Computed values

crystal	symmetry	system	functional	remark	transverse acoustic velocity vT in polycrystalline form [km s⁻¹]	Debye temperature from elastic constants [K]
orthorhombic ordered Zr₀.₇₅Ti₀.₂₅FeH	Fmm2	-	PET-OMat-S (machine-learned potential)	-	2.719	409.2
BaAg2	Cmmm	-	DFT (PBEsol)	-	1.568	171.5
tetragonal Ru₂CoPt₄Al	P4/mmm	-	DFT (PBEsol)	not the ground state	2.775	383.9
monoclinic TaNb₂N	C2/m	-	HSE06 hybrid DFT	-	3.063	416.8
monoclinic yttrium arsenate	P2₁/c	-	DFT (PBEsol)	-	4.077	607.2
Zn4Hf4Bi3Sb	I4mm	-	PET-OMAD-S (machine-learned potential)	-	1.818	217.4
monoclinic AuAlS₂	P2/c	-	N12	-	2.400	304.2
Hf3VC2Si2	P3m1	-	DFT (PBEsol)	-	3.407	465.4
Ti6In6PN2	C2/m	-	PET-OMAD-S (machine-learned potential)	-	2.957	379.1
tetragonal ordered Ga₀.₅Al₀.₅Sb	I-42d	-	DFT (PBEsol)	-	2.482	267.8
orthorhombic WMo₂CrC₄	Imm2	Imm2-ordered, unlike-pair fraction 67%	MACE-MPA-0 (machine-learned potential)	-	4.141	641.3
Pd3Ag	Cmmm	-	DFT (PBEsol)	-	2.241	304.3